calcium titanium sulfide CaTi8S16 in P-3m1 by r2SCAN+rVV10 => ε″ (interband, 3 eV) 3.9, ε″ (interband, 5 eV) 9.2
holmium rhodium germanide Ho2RhGe2 in C2/m by r2SCAN meta-GGA => ε″ (interband, 0.5 eV) 39, ε″ (interband, 0.75 eV) 32, ε″ (interband, 1 eV) 27, ε″ (interband, 1.25 eV) 21, ε″ (interband, 1.5 eV) 18, ε″ (interband, 2 eV) 16
barium nickel boride Ba3Ni7B2 in R-3m by r2SCAN meta-GGA => ε″ (interband, 0.5 eV) 69, ε″ (interband, 0.75 eV) 36, ε″ (interband, 1 eV) 25, ε″ (interband, 1.25 eV) 21, ε″ (interband, 1.5 eV) 23, ε″ (interband, 2 eV) 20
Sc4ZrCo5 intermetallic in P4/mmm by r2SCAN meta-GGA => ε″ (interband, 3 eV) 18, ε″ (interband, 5 eV) 10
Nb6PdAu intermetallic in Cmmm by r2SCAN meta-GGA => ε″ (interband, 3 eV) 16, ε″ (interband, 5 eV) 10
strontium copper phosphide SrCu2P2 in P4/nmm by r2SCAN meta-GGA => ε″ (interband, 0.5 eV) 42, ε″ (interband, 0.75 eV) 23, ε″ (interband, 1 eV) 15, ε″ (interband, 1.25 eV) 6.4, ε″ (interband, 1.5 eV) 4.8, ε″ (interband, 2 eV) 3.8
Sc2CoPd intermetallic in Fm-3m by r2SCAN meta-GGA => ε″ (interband, 0.5 eV) 38, ε″ (interband, 0.75 eV) 20, ε″ (interband, 1 eV) 28, ε″ (interband, 1.25 eV) 30, ε″ (interband, 1.5 eV) 24, ε″ (interband, 2 eV) 13
lanthanum platinum boride La2Pt8B in Amm2 by r2SCAN meta-GGA => ε″ (interband, 0.5 eV) 77, ε″ (interband, 0.75 eV) 45, ε″ (interband, 1 eV) 39, ε″ (interband, 1.25 eV) 31, ε″ (interband, 1.5 eV) 32, ε″ (interband, 2 eV) 27